Simulation summary

With r²SCAN+rVV10 with HSE06 band edges, we obtain for a Ge-on-La antisite (Ge_La) in orthorhombic TlLaGeSe₄ (space group Pbca) (growth conditions giving the lowest defect formation energy) (remark: further charges may be stable) a formation energy with the Fermi level at midgap of 0.53 eV. Calculations on a Sn-on-Cu antisite (Sn_Cu) in stannite-type Cu₂CdSnSe₄ (growth conditions giving the lowest defect formation energy) with r²SCAN with HSE06 band edges (remark: further charges may be stable) yield a formation energy with the Fermi level at midgap of 1.22 eV. With r²SCAN+rVV10 with HSE06 band edges, we obtain for a Ga monovacancy (V_Ga) in rhombohedral MgGa₂Se₂S₂ (space group R3̄m) (growth conditions giving the lowest defect formation energy) (remark: further charges may be stable) a formation energy with the Fermi level at midgap of 1.89 eV. Calculations on a Zr dopant on a Sc site (Zr_Sc) in monoclinic CaAgScS₃ (space group P2₁/m) (growth conditions giving the lowest defect formation energy) with r²SCAN with HSE06 band edges yield a formation energy with the Fermi level at midgap of 0.49 eV. Calculations on O vacancy in La4Bi2O9 (space group P1) (site 1a at 0.17 0.6 0.58, in the growth that favours it most) with r²SCAN with HSE06 band edges yield a formation energy with the Fermi level at midgap of 0.77 eV. Calculations on La on Sr's site in SrAgSF (space group P4/nmm) (in the growth that favours it most) with r²SCAN with HSE06 band edges (remark: further charges may be stable; The perfect crystal gains by a distortion that a defect or a carrier set off in another calculation, so it is probably unstable at 0 K, and these numbers are for the undistorted form) yield a formation energy with the Fermi level at midgap of 0.18 eV. Calculations on a Mg dopant on a Cu site (Mg_Cu) in monoclinic Cu₃Ga₃Te₄Se₂ (space group C2) (4c site (0.04, 0, 0.29), most favorable growth conditions for this defect) with r²SCAN+rVV10 with HSE06 band edges yield a formation energy with the Fermi level at midgap of 0.79 eV. With r²SCAN with HSE06 band edges, we obtain for O vacancy in Ta2O3(TeO3)2 (space group P21/c) (site 4e at 0.28 0.07 0.91, in the growth that favours it most) (remark: further charges may be stable) a formation energy with the Fermi level at midgap of 0.70 eV. Calculations on a La dopant on a Ca site (La_Ca) in rhombohedral Ca₃WO₆ (space group R3̄) (growth conditions giving the lowest defect formation energy) with r²SCAN with HSE06 band edges (remark: further charges may be stable) yield a formation energy with the Fermi level at midgap of -0.87 eV. Calculations on interstitial H (Hᵢ) in trigonal Ca₃Cu₂Zn₂As₄ (space group P3̄m1) (growth conditions giving the lowest defect formation energy) with r²SCAN with HSE06 band edges yield a formation energy with the Fermi level at midgap of 0.93 eV. With r²SCAN with HSE06 band edges, we obtain for a Cl dopant on a S site (Cl_S) in orthorhombic Ag₃PS₄ (space group Pmn2₁) (4b site (0.22, 0.66, 0.57), under growth conditions most favorable to the defect) (remark: further charges may be stable) a formation energy with the Fermi level at midgap of 1.09 eV. With r²SCAN+rVV10 with HSE06 band edges, we obtain for an As-on-Si antisite (As_Si) in cubic SiAs₄Se₈ (space group F4̄3m) (growth conditions giving the lowest defect formation energy) a formation energy with the Fermi level at midgap of 0.03 eV. With r²SCAN with HSE06 band edges, we obtain for a Mg self-interstitial (Mgᵢ) in hexagonal RbMgF₃ (space group P6₃/mmc) (growth conditions giving the lowest defect formation energy) (remark: further charges may be stable) a formation energy with the Fermi level at midgap of 0.40 eV. Calculations on a F dopant on a S site (F_S) in orthorhombic Dy₂OS₂ (space group Pnma) (4c site (0.4, 0.25, 0.01), most favorable growth conditions for this defect) with r²SCAN with HSE06 band edges (remark: further charges may be stable) yield a formation energy with the Fermi level at midgap of 0.00 eV. Calculations on interstitial H (Hᵢ) in monoclinic Y₃ONS₂ (space group C2/m) (growth conditions giving the lowest defect formation energy) with r²SCAN with HSE06 band edges yield a formation energy with the Fermi level at midgap of 0.34 eV. With r²SCAN+rVV10 with HSE06 band edges, we obtain for Ag vacancy in Ag2ZnSnTe4 (space group I-4) (site 2a at 0 0 0, in the growth that favours it most) a formation energy with the Fermi level at midgap of 0.15 eV. With r²SCAN+rVV10 with HSE06 band edges, we obtain for Sm on Cu's site in Cu2MoSe4 (space group P-42m) (in the growth that favours it most) (remark: further charges may be stable) a formation energy with the Fermi level at midgap of 3.18 eV. With r²SCAN+rVV10 with HSE06 band edges, we obtain for Cd vacancy in Mg2Cd3TeS4 (space group I-4m2) (site 4e at 0 0 0.19, in the growth that favours it most) (remark: further charges may be stable) a formation energy with the Fermi level at midgap of 0.93 eV. With r²SCAN with HSE06 band edges, we obtain for a C dopant on a P site (C_P) in monoclinic Zn₂Ge₂As₃P (space group C2) (growth conditions giving the lowest defect formation energy) a formation energy with the Fermi level at midgap of 1.75 eV. Calculations on Sb on Te's site in In2Te3 (space group I41md) (site 8b at 0 0.24 0.23, in the growth that favours it most) with r²SCAN+rVV10 with HSE06 band edges yield a formation energy with the Fermi level at midgap of 1.20 eV. With r²SCAN with HSE06 band edges, we obtain for a Sr self-interstitial (Srᵢ) in monoclinic Sr₂NbN₃ (space group C2/c) (growth conditions giving the lowest defect formation energy) (remark: further charges may be stable) a formation energy with the Fermi level at midgap of 1.79 eV. With r²SCAN+rVV10 with HSE06 band edges, we obtain for a Se monovacancy (V_Se) in orthorhombic CsYCdSe₃ (space group Cmcm) (8f position, fractional coordinates 0, 0.38, 0.54, synthesis conditions most favouring the defect) (remark: further charges may be stable) a formation energy with the Fermi level at midgap of 1.49 eV. Calculations on P vacancy in RbNaZn2P2 (space group P-3m1) (in the growth that favours it most) with r²SCAN with HSE06 band edges (remark: further charges may be stable) yield a formation energy with the Fermi level at midgap of 2.40 eV. With r²SCAN with HSE06 band edges, we obtain for interstitial H (Hᵢ) in α-SrCN₂ (growth conditions giving the lowest defect formation energy) a formation energy with the Fermi level at midgap of 1.86 eV.